a vertical PbFI/SnS₂ heterostructure of monolayers was studied in r2SCAN+rVV10 with HSE06 band edges, where its electron barrier from the lower sheet into the upper equals 0.797 eV.